First-principles data

Calculations on Cs$_2$CrO$_4$ (Pnma) with r²SCAN+U yield a unit-cell volume of 596.7 Å³ and a number of formula units Z of 4.